Computed values

Compound & Space group & Theory & Result \\
\hline
rhombohedral SmOF & - & DFT-r2SCAN & cell volume (hexagonal axes) 255.4 Å³; number of formula units Z 6 \\
hexagonal NbV2B6 & P6/mmm & DFT-r2SCAN & cell volume (9 atoms) 74.79 Å³ \\
tetragonal NbVMo2 & P4/mmm & DFT-PBEsol & cell volume 60.81 Å³; number of formula units Z 1 \\
hexagonal MoTaS4 & P-6m2 & PBE+D3(BJ) & cell volume (6 atoms) 108.2 Å³ \\